Calculated properties

## (213) Cs2PBr5 surface (space group I4mm, #107)
r²SCAN results
specific surface energy: 0.10 J/m2

## (010) Ca3Si2As4 surface (space group P21/c, #14), top layer Ca2As, then As
r²SCAN results
specific surface energy: 0.86 J/m2

## (10-10) Au3CuIn2Sn6 surface (space group P-3m1, #164), 11.4 Å thick layer
PET-MAD-S 1.6 (machine-learned potential) results
specific surface energy: 0.62 J/m2

## (010) ZnPdP2O7 surface (space group Imma, #74)
r²SCAN results
specific surface energy: 0.76 J/m2

## (210) zinc-blende calcium monosulfide surface
r²SCAN results
specific surface energy: 0.73 J/m2

## (211) Pd5HgSb surface (space group P4/mmm, #123)
r²SCAN results
specific surface energy: 1.31 J/m2

## (211) Mo3Mn surface (space group Fm-3m, #225)
r²SCAN results
specific surface energy: 2.79 J/m2

## Ti2Pd2Au (space group Cmcm), (010) surface
GGA-PBEsol results
specific surface energy: 1.73 J/m2

## (311) AuSb surface (space group Fm-3m, #225)
r2SCAN+rVV10 results
specific surface energy: 0.83 J/m2

## (11-22) ArXe35 surface (space group P-6m2, #187)
r2SCAN+rVV10 results
specific surface energy: 0.07 J/m2

## Ba3MoO6 (space group P21/c), (11-2) surface
r²SCAN results
specific surface energy: 0.66 J/m2

## defect chalcopyrite ZnGa2Se4 (space group I-4), (102) surface
r2SCAN+rVV10 results
specific surface energy: 0.67 J/m2